PBEsol+DMFT run on Al3Ni2Ta (110) surface [P4/mmm], 4.0 Å thick layer finished: linear specific heat coefficient γ = 11.118 mJ/(mol K²)
r2SCAN+rVV10 run on YCsSe4 [P4/nbm] finished: constant-volume heat capacity (Cv, 50 K) = 67.2 J/(mol K), constant-volume heat capacity (Cv, 100 K) = 112.8 J/(mol K), constant-volume heat capacity (Cv, 200 K) = 138.0 J/(mol K), constant-volume heat capacity (Cv, 298 K) = 144.0 J/(mol K), constant-volume heat capacity (Cv, 600 K) = 148.2 J/(mol K), constant-volume heat capacity (Cv, 1000 K) = 149.4 J/(mol K)